Calculated properties

compound	symmetry	functional	E$_{form}$ [eV atom⁻¹]
trigonal intermetallic TlPbBi	No. 156	r2SCAN+rVV10	0.04
monoclinic silver mercury oxide (Ag$_{2}$HgO$_{2}$)	No. 15	DFT-r2SCAN	-0.22
monoclinic strontium bismuth arsenide (SrBiAs$_{2}$)	No. 12	DFT-r2SCAN	-0.61
monoclinic ordered YSc$_{0.5}$In$_{1.5}$Al$_{0.5}$Ga$_{0.5}$N$_{4}$	No. 8	PET-OMAD-S (machine-learned potential)	-0.76
rhombohedral CaMg$_{2}$TeO$_{6}$	No. 146	DFT-r2SCAN	-2.40
ScRh2Cu5Zn2	P4/mmm	DFT-r2SCAN	-0.31
tetragonal sodium mercury iodide (Na$_{2}$HgI$_{4}$)	No. 111	DFT-r2SCAN	-1.08
cubic potassium sodium antimonide (KNa$_{2}$Sb)	No. 225	DFT-PBE	-0.44